Li4Zn3S5 [R3m], P on S's site; the study of a defect (r²SCAN, against HSE06's band edges); acceptor PL peak energy: 1.66 eV; ΔE_f of the defect at midgap under optimal growth conditions for its formation: 0.92 eV